Within HSE06 with spin–orbit coupling, the junction between In<sub>0.25</sub>Al<sub>0.3125</sub>Ga<sub>0.4375</sub>N and In<sub>0.0625</sub>Al<sub>0.625</sub>Ga<sub>0.3125</sub>N, pseudomorphic on ZnO(0001) is found to have an electron barrier from the first layer into the second of 0.796 eV, a calculated first layer's gap of 2.881 eV and a calculated second layer's gap of 3.950 eV.